Crystal  Space group  Method  Remark  Most negative phonon frequency [cm-1]  Largest phonon frequency in the Brillouin zone [cm-1]  Frequency of the uppermost LO branch as q → 0 [cm-1]
KIn5S8  C2/m  DFT (r2SCAN)  has imaginary modes  -48  368  368